First-principles data

thorium gold silicide ThAuSi [P-6m2, #187]; Eliashberg theory (on r2SCAN's linear response, with PBEsol's spin-orbit correction); intrinsic coherence length ξ0 (r²SCAN, SOC-corrected where applicable): 68 nm; product λ⟨ω²⟩ of EPC constant and mean square phonon frequency in r2SCAN, with any SOC correction: 128 meV²; logarithmic average phonon frequency ω_log: 7.5 meV